Simulation summary

Lu$_{2}$Fe$_{3}$Co (Pmna, orthorhombic) by r²SCAN -> volume of the conventional unit cell 185.3 Å³, number of atoms in the cell 12
VCu (P4/mmm, tetragonal) by HSE -> volume of the conventional unit cell (Z = 1) 24.83 Å³
Ti$_{2}$CoNi$_{3}$Si$_{6}$ (Amm2, orthorhombic) by GGA-PBE -> volume of the conventional unit cell 336.7 Å³, number of atoms in the cell 24, volume per atom 14.03 Å³
Sn2Al5 (I4/mmm) by SevenNet-l3i5 (machine-learned potential) -> volume of the conventional unit cell 279.1 Å³, number of formula units Z 2
TlAlPAs (P$\bar{4}$m2, tetragonal) by rMS-RPBEl -> volume of the conventional unit cell 203.4 Å³, number of formula units Z 2
MgCdHf$_{2}$Bi$_{2}$ (Cmcm, orthorhombic) by GGA-PBEsol -> volume of the conventional unit cell 572.4 Å³, number of atoms in the cell 24, volume per atom 23.85 Å³
AgNO$_{2}$ (silver(I) nitrite) (Imm2, orthorhombic) by r2SCAN+rVV10 -> volume of the conventional unit cell (Z = 2) 102.4 Å³
Nb$_{2}$TiSiC$_{4}$ (P3m1, trigonal) by SevenNet-l3i5 (machine-learned potential) -> volume of the conventional unit cell 103.7 Å³, number of formula units Z 1
Hf$_{2}$MoPd (Fm$\bar{3}$m, cubic) by LDA -> volume of the conventional unit cell (Z = 4) 271.2 Å³
VPd$_{2}$Ag (P4/mmm, tetragonal) by MS1 -> volume of the conventional unit cell 59.13 Å³, number of atoms in the cell 4
Sr$_{2}$SnSiO$_{6}$ (P2$_{1}$, monoclinic) by r²SCAN -> volume of the conventional unit cell (20 atoms) 307.6 Å³
Hf2Te (C2/m) by r²SCAN -> volume of the conventional unit cell 577.2 Å³, number of atoms in the cell 24
In3GaP4 (Amm2) by GGA-PBEsol -> volume of the conventional unit cell 384.4 Å³, number of atoms in the cell 16, volume per atom 24.02 Å³
antifluorite dilithium selenide by GGA-PBE -> volume of the conventional unit cell 216.5 Å³, number of formula units Z 4
KTm2Cu3Se5 (Cmcm) by r2SCAN+rVV10 -> volume of the conventional unit cell 952.2 Å³, number of atoms in the cell 44, volume per atom 21.64 Å³
HfZrS$_{4}$ (P2/m, monoclinic) by PBE+D3(BJ) -> volume of the conventional unit cell 129.9 Å³, number of formula units Z 1